Simulation summary

- Ti2WAl (P4/mmm): r2SCAN meta-GGA reflectance (450 nm) 53 %, reflectance (550 nm) 56 %, reflectance (633 nm) 53 %, reflectance (650 nm) 53 %
- AgTaHf2 (#123): r2SCAN meta-GGA reflectance (450 nm) 57 %, reflectance (550 nm) 63 %, reflectance (633 nm) 66 %, reflectance (650 nm) 66 %
- Ta2V3B6 (Cmmm): r2SCAN meta-GGA reflectance (450 nm) 48 %, reflectance (550 nm) 51 %, reflectance (633 nm) 54 %, reflectance (650 nm) 55 %
- ZrPd6Sn (P4/mmm): r2SCAN meta-GGA reflectance (450 nm) 63 %, reflectance (550 nm) 62 %, reflectance (633 nm) 57 %, reflectance (650 nm) 58 %
- SnIn4Au5 (#87): r2SCAN meta-GGA reflectance (450 nm) 85 %, reflectance (550 nm) 85 %, reflectance (633 nm) 83 %, reflectance (650 nm) 83 %
- La5Cu2Ga5 (C2/m): r2SCAN meta-GGA reflectance (450 nm) 50 %, reflectance (550 nm) 52 %, reflectance (633 nm) 54 %, reflectance (650 nm) 55 %
- Al12Mg16Sc (#217): r2SCAN meta-GGA reflectance (450 nm) 82 %, reflectance (550 nm) 82 %, reflectance (633 nm) 82 %, reflectance (650 nm) 82 %
- Zn5Zr6Hf (#71): r2SCAN meta-GGA reflectance (450 nm) 51 %, reflectance (550 nm) 54 %, reflectance (633 nm) 56 %, reflectance (650 nm) 57 %
- Zn2Sr3Si4 (#12): r2SCAN meta-GGA reflectance (450 nm) 40 %, reflectance (550 nm) 41 %, reflectance (633 nm) 38 %, reflectance (650 nm) 38 %
- Nb3AsTe3 (#176): r2SCAN meta-GGA reflectance (450 nm) 35 %, reflectance (550 nm) 40 %, reflectance (633 nm) 38 %, reflectance (650 nm) 38 %
- GaRhZr4 (#97): r2SCAN meta-GGA reflectance (450 nm) 54 %, reflectance (550 nm) 54 %, reflectance (633 nm) 59 %, reflectance (650 nm) 61 %
- Ga6Y2Ba (#191): r2SCAN meta-GGA reflectance (450 nm) 40 %, reflectance (550 nm) 40 %, reflectance (633 nm) 49 %, reflectance (650 nm) 51 %